Computed values

Mn(PO4)F (P21/c)
functional: r2SCAN+U
electron effective mass m$_{e}$* along the b direction: 1.4 m₀
electron effective mass along a direction 6° from the reciprocal axis c*: 6.6 m₀
effective mass m$_{n}$* for electrons 6° away from the a axis: 17 m₀

C$_{3}$H$_{9}$Br$_{3}$P$_{2}$ (P2$_{1}$/c)
functional: r2SCAN+rVV10
electron effective mass at 18° from the c axis: 1.9 m₀
effective electron mass at 18° to the a* axis: 2.4 m₀
electron effective mass m$_{e}$* along the b direction: 3.6 m₀

VGa$_{3}$Na$_{3}$O$_{8}$ (C2/m)
functional: r2SCAN+U
conduction-band effective mass along a: 2.9 m₀
electron effective mass m$_{e}$* along the b direction: 8.0 m₀
out-of-plane (⊥ ab) electron effective mass m*: 44 m₀

PtRb$_{2}$CsO$_{4}$ (Immm)
functional: DFT-r2SCAN
electron effective mass m$_{e}$* along the b direction: 9.9 m₀
electron effective mass m$_{e}$* along the c direction: 48 m₀

U$_{2}$LaK$_{3}$Te$_{6}$ (C2/m)
functional: r2SCAN+rVV10
electron effective mass m$_{e}$* along the b direction: 0.44 m₀
effective electron mass at 6° to the a* axis: 0.50 m₀
electron effective mass at 6° from the c axis: 0.72 m₀

SrFe3(PO4)3 (Imma)
functional: r2SCAN+U
conduction-band effective mass along a: 17 m₀
electron effective mass m$_{e}$* along the c direction: 31 m₀

Hg$_{2}$AgPO$_{4}$ (Pbam)
functional: DFT-r2SCAN
electron effective mass m$_{e}$* along the c direction: 0.23 m₀
electron effective mass m$_{e}$* along the b direction: 0.48 m₀
conduction-band effective mass along a: 0.58 m₀

CrPdGeO$_{6}$ (P4$_{2}$nm)
functional: DFT-r2SCAN
electron effective mass in the ab plane: 8.9 m₀